DFT results

| Crystal | Symmetry | Case | Theory | Zero-phonon line (ZPL) for electron capture at q = 0 [eV] | Lattice reorganization energy λ (e⁻ capture, initial q = 0) [eV] | Average phonon energy for electron capture in charge state 0 [meV] | HR factor S, lower limit (e⁻ capture, charge state 0) | Classical electron capture barrier ΔE$_{b}$ (initial charge 0) [eV] | PL peak position for radiative electron capture by the 0 charge state [eV] |
|---|---|---|---|---|---|---|---|---|---|
| LiCaYBr$_{6}$ | P$\bar{3}$1c | Br interstitial (Br$_{\mathrm{i}}$) | r²SCAN+rVV10 with HSE06 band edges | 3.15 | 1.40 | 21 | 67.1 | 0.55 | 1.75 |